With DFT (PBEsol), we obtain for zinc-blende beryllium oxide (BeO) a C_p at room temperature of 25.70 J/(mol K) and a S(298.15 K) of 14.006 J/(mol K). Experiment gives BeO (P63mc) a heat capacity of 25.4 J/(mol K) (298.15 K). Experiment gives BeO (bromellite, P63mc) a standard entropy of 3.37 cal/(mol K) (298 K).
Calculations on GaSiCN (space group P3m1, No. 156) with DFT (PBEsol) yield a C_p at room temperature of 62.64 J/(mol K), a S(298.15 K) of 49.68 J/(mol K), a long-wavelength index of refraction (isotropic average) of 2.513 and an optical birefringence (extraordinary minus ordinary) of 0.060.
With DFT (PBEsol), we obtain for Mg2SnS3 (space group P-3m1) a C_p at room temperature of 143.34 J/(mol K), a S(298.15 K) of 189.42 J/(mol K) and a long-wavelength index of refraction (isotropic average) of 2.920.
With DFT (PBEsol), we obtain for Ba₃S₂Se (space group P3̄m1, No. 164) a C_p at room temperature of 147.54 J/(mol K), a S(298.15 K) of 250.02 J/(mol K), a long-wavelength index of refraction (isotropic average) of 2.276 and an optical birefringence (extraordinary minus ordinary) of -0.003.